Cu3Ni4Zn2 (C2/m, no. 12) by DFT (r2SCAN) → electric field gradient V_zz at Zn -1.24 ×10²¹ V/m², Zn quadrupolar asymmetry parameter η_Q 0.55, magnitude of the Zn quadrupole coupling constant 3.65 MHz, highest-frequency Zn NQR line 1.04 MHz